DFT results

Task: estimate the r2SCAN+rVV10 result for SrAg₂(CO₃)₂ (P-3).
Answer: ΔE(VB1–VB2) 0.00 eV

Task: estimate the r2SCAN result for the (10-10) surface of Pt2Ga3 (P-3m1) (ending in half a plane of Ga over PtGa).
Answer: surface energy σ 1.09 J/m²

Task: estimate the r2SCAN+rVV10 result for MgNiFeSnSe₄ (Pmmn).
Answer: ρ_calc 5.49 g cm⁻³, energy above the convex hull of competing phases 66 meV per atom, E_coh per atom 3.85 eV per atom and DOS at the Fermi level 0.55 per eV per atom

Q: What does HSE06 with spin–orbit coupling give for mobile holes (h⁺) in Ge₃SeS₂ (P2₁/m)?
A: The Seebeck coefficient at 900 K and a carrier concentration of 1e+18 cm⁻³ is 402 μV K⁻¹, the Seebeck coefficient at 900 K and a carrier concentration of 1e+19 cm⁻³ is 419 μV K⁻¹, the Seebeck coefficient at 900 K and a carrier concentration of 1e+20 cm⁻³ is 231 μV K⁻¹ and the Seebeck coefficient at 900 K and a carrier concentration of 1e+21 cm⁻³ is 83 μV K⁻¹.

Task: estimate the HSE06 result for Zn2Si2P2SbAs (P1) (remark: doubtful: it includes the strain energy of another functional's geometry).
Answer: energy relative to the composition-weighted average of ZnSiPAs and ZnSiPSb in their Cc forms 12.77 meV per atom

Task: estimate the r2SCAN+rVV10 shifted to the HSE06 gap result for Ag₂HgGeTe₂S₂ (C2).
Answer: computed optical absorption onset relative to Eg 0.03 eV, optical absorption edge at 10 μm⁻¹ (direct transitions only) 1.79 eV, α_direct at λ = 589 nm 13 per μm and photovoltaic efficiency limit of a 0.5 μm film from direct optical transitions 26.9 %

Task: estimate the r2SCAN result for Fe₂Co₅Ni₅ (C2/m).
Answer: transport spin polarisation Pt (negative for minority spin) 76 %, smallest principal value of the plasma frequency tensor 5.64 eV, highest Drude plasma frequency along any direction 6.33 eV, ρ × λ 9.6 10⁻¹⁶ Ω m², best-axis resistivity scaling figure of merit ρ0 × λ 7.9 10⁻¹⁶ Ω m² and product of bulk resistivity and mean free path along the least favourable axis 12.2 10⁻¹⁶ Ω m²

Task: estimate the G0W0+BSE result for SNF (P-42₁c) (at 1 GPa).
Answer: ground-state direct-exciton binding energy 1.463 eV, lowest bright exciton energy 4.650 eV, reflectance (589 nm) 9.290 % and RI at 589 nm 1.877

Q: What does r2SCAN give for Y₂MgPd₂ (Immm)?
A: The zz component of the Y electric-field-gradient tensor in its principal axis system is 2.28 ×10²¹ V/m², the Y quadrupolar asymmetry parameter ηQ is 0.45, the zz component of the Mg electric-field-gradient tensor in its principal axis system is 2.41 ×10²¹ V/m², the Mg quadrupolar asymmetry parameter ηQ is 0.46, the Mg quadrupolar coupling magnitude is 11.6 MHz and the highest Mg NQR frequency is 3.34 MHz.

Q: What does r2SCAN+D4 give for lithium gallium telluride (R-3m)?
A: The electronic density of states near the Fermi level (within about 0.2 eV) is 0.286 states/eV per atom and the average band velocity magnitude at EF is 4.220 10⁵ m/s.

Task: estimate the HSE06 result for Cs₂CoPdO₄ (C2/m).
Answer: max. abs. magnetic moment per Co atom (within atomic spheres) 2.16 μ_B and max. abs. magnetic moment per O atom (within atomic spheres) 0.15 μ_B

Q: What does r2SCAN+rVV10 give for RbNpPo2 (R-3m)?
A: The E_coh per atom is 3.82 eV per atom and the ρ_calc is 7.43 g cm⁻³.